Computed values

Compound, Space group, Case, Theory, Remark, Result
C6H7NS, P-1, -, r²SCAN+rVV10, -, electron mass (at 19° from the normal to the bc plane) 2.7 m_e; electron mass (at 5° from [01−1]) 5.0 m_e; electron mass (at 13° from [111]) 7.5 m_e
trigonal Ti₆O₂N, P3̄1m, -, DFT-r2SCAN, -, density 5.08 g/cm³; energy above competing phases 23 meV/atom; cohesive energy 6.06 eV/atom; states at Fermi level 0.67 per eV per atom
O₇₁.₄₃Ta₂₈.₅₇ glass, -, "C-for-O substitution (C_O), mean over sites", DFT-HSE06, this method failed its lab check; a learned potential made the glass, transition level above valence band (0/-2) 3.41 eV; transition level below conduction band (0/-2) 1.47 eV; transition level above valence band (+2/-2) 3.40 eV; transition level below conduction band (+2/-2) 1.48 eV
trigonal CaBeSbH, P3m1, -, AM05, -, lowest optical phonon at the zone centre (negative if imaginary) 156.5 cm⁻¹; mean electronic relative permittivity 10.73; long-wavelength refractive index (mean over directions) 3.275; birefringence (extraordinary less ordinary index) -0.323
orthorhombic Ba₂PdGe₃, Fmmm, -, DFT-r2SCAN, -, formation energy -0.74 eV per atom
tetragonal La₂Ag₄InGa₃, P4̄m2, -, DFT-r2SCAN, -, volume 21.9 Å³ per atom
cubic Fr₃IrF₆(110) surface, Fm3̄m, 13.6 Å film, DFT-PBEsol, "doubtful: the cells may differ in a second way, such as a distortion that only some of them made, so their differences needn't come from the stated change", calculated smallest direct gap 1.549 eV
trigonal KYVCl₆, P3̄1c, -, r²SCAN+U+rVV10 shifted to the HSE06 gap, -, refractive index at 589 nm (across c) 1.72; refractive index at 589 nm (along c) 1.69
α-Ce(SO₄)₂·4H₂O, -, -, r²SCAN+rVV10, -, elastic constant (C11) 49.9 GPa; elastic constant (C12) 44.8 GPa; elastic constant (C13) 29.1 GPa; elastic constant (C22) 171 GPa; elastic constant (C23) 59.6 GPa; elastic constant (C33) 109 GPa
CeSc3(BO3)4, R32, -, DFT-HSE06, -, electronic permittivity 3.31; refractive index 1.82; birefringence 0.081; reflectance below the gap 0.084; electronic polarisability 23.0 Å³ per formula unit
tetragonal Pt₂Ag₂B, P4/mbm, -, DFT-r2SCAN, -, states at the Fermi level 0.13 per eV per atom
Pb(N3)Cl, P21/m, -, DFT-r2SCAN, -, shear modulus 20.3 GPa; Young's modulus 53.1 GPa; Poisson ratio 0.31; density 5.51 g/cm³; hydrostatic bulk modulus 44.9 GPa; universal anisotropy index 1.2